Simulation summary

DFT-r2SCAN predicts that Sc5Ga2Sb (I4/mcm) has an orbital-resolved DOS at EF for Sc 3d (eV⁻¹ per Sc atom) of 1.13, an orbital-resolved DOS at EF for Ga 4s (eV⁻¹ per Ga atom) of 0.010, an orbital-resolved DOS at EF for Ga 4p (eV⁻¹ per Ga atom) of 0.19, an orbital-resolved DOS at EF for Sb 5s (eV⁻¹ per Sb atom) of 0.004 and an orbital-resolved DOS at EF for Sb 5p (eV⁻¹ per Sb atom) of 0.042.
DFT-r2SCAN predicts that Nb2CuP (P2_1/m) has an orbital-resolved DOS at EF for Nb 4d (eV⁻¹ per Nb atom) of 0.53, an orbital-resolved DOS at EF for Cu 3d (eV⁻¹ per Cu atom) of 0.082 and an orbital-resolved DOS at EF for P 3p (eV⁻¹ per P atom) of 0.032.
DFT-r2SCAN gives HfCu5Al7 (Imm2) an orbital-resolved DOS at EF for Hf 5d (eV⁻¹ per Hf atom) of 0.75, an orbital-resolved DOS at EF for Cu 3d (eV⁻¹ per Cu atom) of 0.056 and an orbital-resolved DOS at EF for Al 3p (eV⁻¹ per Al atom) of 0.18.
DFT-r2SCAN gives Ca4Mg2Zn3 (C2/m) an orbital-resolved DOS at EF for Ca 3d (eV⁻¹ per Ca atom) of 0.83 and an orbital-resolved DOS at EF for Zn 3d (eV⁻¹ per Zn atom) of 0.006.
DFT-r2SCAN gives La12Ni6Te (Im-3) an orbital-resolved DOS at EF for La 5d (eV⁻¹ per La atom) of 1.35, an orbital-resolved DOS at EF for La 4f (eV⁻¹ per La atom) of 0.13, an orbital-resolved DOS at EF for Ni 3d (eV⁻¹ per Ni atom) of 0.29, an orbital-resolved DOS at EF for Te 5s (eV⁻¹ per Te atom) of 0.077 and an orbital-resolved DOS at EF for Te 5p (eV⁻¹ per Te atom) of 0.26.
DFT-r2SCAN predicts that Zr2Ni4GaSb (P-3m1) has an orbital-resolved DOS at EF for Zr 4d (eV⁻¹ per Zr atom) of 0.70, an orbital-resolved DOS at EF for Ni 3d (eV⁻¹ per Ni atom) of 0.52, an orbital-resolved DOS at EF for Ga 4s (eV⁻¹ per Ga atom) of 0.018, an orbital-resolved DOS at EF for Ga 4p (eV⁻¹ per Ga atom) of 0.22, an orbital-resolved DOS at EF for Sb 5s (eV⁻¹ per Sb atom) of 0.017 and an orbital-resolved DOS at EF for Sb 5p (eV⁻¹ per Sb atom) of 0.36.
DFT-r2SCAN gives LaRhPt (P-6m2) an orbital-resolved DOS at EF for La 5d (eV⁻¹ per La atom) of 0.032, an orbital-resolved DOS at EF for La 4f (eV⁻¹ per La atom) of 0.017, an orbital-resolved DOS at EF for Rh 4d (eV⁻¹ per Rh atom) of 0.21 and an orbital-resolved DOS at EF for Pt 5d (eV⁻¹ per Pt atom) of 0.092.
DFT-r2SCAN gives L21 Pd2HfIn an orbital-resolved DOS at EF for Pd 4d (eV⁻¹ per Pd atom) of 0.30, an orbital-resolved DOS at EF for Hf 5d (eV⁻¹ per Hf atom) of 0.96, an orbital-resolved DOS at EF for In 5s (eV⁻¹ per In atom) of 0.026 and an orbital-resolved DOS at EF for In 5p (eV⁻¹ per In atom) of 0.42.
DFT-r2SCAN gives CuAu6In (P4/mmm) an orbital-resolved DOS at EF for Cu 3d (eV⁻¹ per Cu atom) of 0.079, an orbital-resolved DOS at EF for Au 5d (eV⁻¹ per Au atom) of 0.11, an orbital-resolved DOS at EF for In 5s (eV⁻¹ per In atom) of 0.12 and an orbital-resolved DOS at EF for In 5p (eV⁻¹ per In atom) of 0.45.
DFT-r2SCAN gives Y2FeSn4 (Amm2) an orbital-resolved DOS at EF for Y 4d (eV⁻¹ per Y atom) of 0.48, an orbital-resolved DOS at EF for Fe 3d (eV⁻¹ per Fe atom) of 0.95, an orbital-resolved DOS at EF for Sn 5s (eV⁻¹ per Sn atom) of 0.036 and an orbital-resolved DOS at EF for Sn 5p (eV⁻¹ per Sn atom) of 0.21.
DFT-r2SCAN gives La2Ce3YN6 (C2/m) an orbital-resolved DOS at EF for La 5d (eV⁻¹ per La atom) of 0.33, an orbital-resolved DOS at EF for La 4f (eV⁻¹ per La atom) of 0.031, an orbital-resolved DOS at EF for Ce 5d (eV⁻¹ per Ce atom) of 0.18, an orbital-resolved DOS at EF for Ce 4f (eV⁻¹ per Ce atom) of 1.66, an orbital-resolved DOS at EF for Y 4d (eV⁻¹ per Y atom) of 0.22 and an orbital-resolved DOS at EF for N 2p (eV⁻¹ per N atom) of 0.029.
DFT-r2SCAN gives Sr2Cu3AgAs4 (P-4m2) an orbital-resolved DOS at EF for Sr 4d (eV⁻¹ per Sr atom) of 0.17, an orbital-resolved DOS at EF for Cu 3d (eV⁻¹ per Cu atom) of 0.23, an orbital-resolved DOS at EF for Ag 4d (eV⁻¹ per Ag atom) of 0.14, an orbital-resolved DOS at EF for As 4s (eV⁻¹ per As atom) of 0.026 and an orbital-resolved DOS at EF for As 4p (eV⁻¹ per As atom) of 0.56.